{"formula": "tetragonal Mg4ZnO5", "sg": "I4/m", "xc": "vdW-DF3-opt2", "net magnetic moment [μB per formula unit]": 0.00}
{"formula": "monoclinic InGa2Se3S", "sg": "Cc", "xc": "r²SCAN+rVV10", "net magnetic moment [μB per formula unit]": 0.00}
{"formula": "triclinic Ag3Al5S9", "sg": "P1", "xc": "r²SCAN+rVV10", "net magnetic moment [μB per formula unit]": 0.00}
{"formula": "Cr3FeRh12", "sg": "P4/mmm", "xc": "r2SCAN", "net magnetic moment [μB per formula unit]": 1.54}
{"formula": "triclinic ZnAl3SiN5", "sg": "P1", "xc": "r2SCAN", "net magnetic moment [μB per formula unit]": 0.00}
{"formula": "MnAu5", "sg": "Cmmm", "xc": "PBEsol+SOC", "remark": "other calculations of this phase find no net moment", "net magnetic moment [μB per formula unit]": 4.32}
{"formula": "Fe5Ni4Ir2Ga", "sg": "P1", "xc": "r2SCAN", "remark": "another spin order may be lower", "net magnetic moment [μB per formula unit]": 18.76}
{"formula": "rhombohedral TiNiGe", "sg": "R3m", "xc": "r2SCAN", "net magnetic moment [μB per formula unit]": 0.00}
{"formula": "tetragonal ThZnSbN", "sg": "P4/nmm", "xc": "r2SCAN", "net magnetic moment [μB per formula unit]": 0.00}
{"formula": "tetragonal K2PtCl4", "sg": "P4/mmm", "xc": "r2SCAN", "net magnetic moment [μB per formula unit]": 0.00}
{"formula": "orthorhombic Fe2CoPt2Ni3", "sg": "Pmmm", "xc": "r2SCAN", "remark": "another spin order may be lower", "net magnetic moment [μB per formula unit]": 11.38}
{"formula": "full-Heusler Ni2MnSn", "xc": "revTPSS", "net magnetic moment [μB per formula unit]": 4.10}
{"formula": "monoclinic Na2CaPbO4", "sg": "C2/m", "xc": "r2SCAN", "net magnetic moment [μB per formula unit]": 0.00}
{"formula": "Zr2WSe7", "sg": "P-3m1", "xc": "r²SCAN+rVV10", "remark": "the magnetic order is undecided", "net magnetic moment [μB per formula unit]": 0.39}
{"formula": "monoclinic LaCeI4", "sg": "P2/m", "xc": "r²SCAN+rVV10", "net magnetic moment [μB per formula unit]": 0.00}
{"formula": "orthorhombic Fe8SbAs2P", "sg": "Imm2", "xc": "WC", "remark": "another spin order may be lower", "net magnetic moment [μB per formula unit]": 12.57}
{"formula": "orthorhombic Ga2GeO5", "sg": "Pnnm", "xc": "r²SCAN+rVV10", "net magnetic moment [μB per formula unit]": 0.00}
{"formula": "orthorhombic Y2Fe8SiGe", "sg": "Immm", "xc": "PBEsol", "remark": "another spin order may be lower", "net magnetic moment [μB per formula unit]": 14.18}
{"formula": "tetragonal Ca2FePdN", "sg": "P4/mmm", "xc": "r2SCAN", "net magnetic moment [μB per formula unit]": 0.00}
{"formula": "hexagonal Sc2FeAl3", "sg": "P6_3/mmc", "xc": "r2SCAN", "net magnetic moment [μB per formula unit]": 0.00}
{"formula": "orthorhombic Ni2Pt", "sg": "Immm", "xc": "r2SCAN", "net magnetic moment [μB per formula unit]": 2.02}
{"formula": "CaSiH", "sg": "R-3m", "xc": "r2SCAN", "net magnetic moment [μB per formula unit]": 0.00}
{"formula": "cubic FeIrGe", "sg": "F-43m", "xc": "PBE", "net magnetic moment [μB per formula unit]": 2.99}
{"formula": "tetragonal Ta2MnFeRu4", "sg": "I4/mmm", "xc": "r2SCAN", "remark": "another spin order may be lower", "net magnetic moment [μB per formula unit]": 8.72}